DFT results

With LDA, we obtain for MoRu2Al in P4/mmm a cell volume of 53.86 Å³ and a number of formula units Z of 1.

Calculations on Ti2AgZn in P4/mmm with MACE-MPA-0 (machine-learned potential) yield a volume of the unit cell (Z = 1) of 65.97 Å³.

Calculations on LiSc(CN₂)₂ in C2/m with r2SCAN yield a conventional cell volume of 181.1 Å³ and a number of formula units Z of 2.

With r2SCAN, we obtain for HfGeI₆ in R3 a volume of the unit cell (hexagonal axes) of 989.3 Å³, a number of atoms in the cell of 24 and a volume per atom of 41.22 Å³.

With vdW-DF3-opt2, we obtain for 1T-hafnium ditelluride in P-3m1 a unit-cell volume of 89.96 Å³ and a number of atoms in the cell of 3.

Calculations on PbSnBrCl₃ in Cmcm with r2SCAN+rVV10 yield a volume of the unit cell (Z = 4) of 831.8 Å³.

With SCAN+rVV10, we obtain for FrCsAt2 in P4/mmm a unit cell volume (4 atoms) of 205.1 Å³ and a volume per atom of 51.28 Å³.

Calculations on HfSi₃C₄ in R3m with PBE yield a cell volume V (hexagonal axes, 24 atoms) of 271.2 Å³.

With PBEsol, we obtain for ZnHg₃S₄ in Amm2 a volume of the unit cell of 398.6 Å³ and a number of formula units Z of 2.

With MACE-MPA-0 (machine-learned potential), we obtain for Y₂HfO₃ in I4/mmm a cell volume (12 atoms) of 163.3 Å³.

With vdW-DF2, we obtain for Mg2Cu3Zn3 in Amm2 (remark: doubtful: this method may have relaxed the cell to another structure than the given one) a volume of the conventional unit cell (Z = 2) of 263.2 Å³ and a volume per atom of 16.45 Å³.

Calculations on La₂YRu₃Si₆ in C2/m with HSE06 yield a cell volume V of 445.9 Å³ and a number of formula units Z of 2.

Calculations on GaB₂NAs₂ in P3m1 with HSE12 yield a volume of the conventional unit cell (Z = 1) of 77.72 Å³.

With MACE-MPA-0 (machine-learned potential), we obtain for HfSn2 in P6422 a cell volume of 203.1 Å³, a number of atoms in the cell of 9 and a volume per atom of 22.57 Å³.

With PBEsol, we obtain for YHg in Fm-3m a unit cell volume (8 atoms) of 221.9 Å³.

Calculations on Zn₄S₃O in P3m1 with MACE-MPA-0 (machine-learned potential) yield a cell volume (Z = 1) of 145.5 Å³.

Calculations on 2H-germanium with PBE yield a cell volume V of 95.57 Å³ and a number of atoms in the cell of 4.

With PBEsol, we obtain for Cs₂CaTeS in Ima2 a cell volume V (Z = 4) of 846.2 Å³.

Calculations on CaZn₂P₂ in P-3m1 with PBE yield a conventional cell volume (5 atoms) of 96.75 Å³.

With r2SCAN, we obtain for Be2SiON2 in Pmc21 a cell volume of 188.9 Å³ and a number of formula units Z of 4.

With r2SCAN, we obtain for MnPd4In in C2/m a volume of the conventional unit cell of 188.2 Å³ and a number of formula units Z of 2.

Calculations on SnHfS₂Se₂ in P2/m with r2SCAN+rVV10 yield a unit cell volume of 146.4 Å³ and a number of atoms in the cell of 6.

With PBE, we obtain for L12 Au₃Ni in Pm-3m a volume of the conventional unit cell (Z = 1) of 66.03 Å³.

Calculations on Ba2HgSe2 in P4/nmm with r2SCAN+rVV10 yield a conventional cell volume of 337.8 Å³, a number of formula units Z of 2 and a volume per atom of 33.78 Å³.

With r2SCAN+rVV10, we obtain for NbPt₄S₆Se₄ in P3m1 a unit-cell volume (Z = 1) of 303.1 Å³ and a volume per atom of 20.21 Å³.

Calculations on MnWI5 in C2221 with r2SCAN+U+rVV10 yield a unit-cell volume of 1059 Å³ and a number of formula units Z of 4.

With MACE-MPA-0 (machine-learned potential), we obtain for Lu₂ScAlO₆ in P4/mmm a unit cell volume of 112.5 Å³, a number of formula units Z of 1 and a volume per atom of 11.25 Å³.

With PET-OMat-S (machine-learned potential), we obtain for Nb₄Sn₃ in I4/mmm a cell volume V (14 atoms) of 278.8 Å³.

Calculations on Pb₃SnS₄ in Cmmm with HSE06 yield a unit cell volume of 417.1 Å³ and a number of formula units Z of 2.

Calculations on Mo₃Si₅C₈ in P3m1 with PET-OMAD-S (machine-learned potential) yield a volume of the unit cell (Z = 1) of 178.9 Å³.

With optB86b-vdW, we obtain for BaPb₂Sb₂ in P-3m1 a conventional cell volume of 188.6 Å³, a number of atoms in the cell of 5 and a volume per atom of 37.73 Å³.

With PET-MAD-S 1.6 (machine-learned potential), we obtain for Rh4Pt5 in I4/mmm a unit cell volume of 263.4 Å³, a number of atoms in the cell of 18 and a volume per atom of 14.63 Å³.